First-principles data

When p-type conduction in Zn$_6$VO$_4$(PO$_4$)$_3$ in P1 is calculated with r²SCAN + spin-orbit coupling (remark: The holes are so heavy that they may hop rather than move in bands, which the calculation assumes), the thermopower at 600 K for a doping level of 1e+18 cm⁻³ is 782 μV K⁻¹, the thermopower at 600 K for a doping level of 1e+19 cm⁻³ is 584 μV K⁻¹, the thermopower at 600 K for a doping level of 1e+20 cm⁻³ is 386 μV K⁻¹ and the thermopower at 600 K for a doping level of 1e+21 cm⁻³ is 190 μV K⁻¹.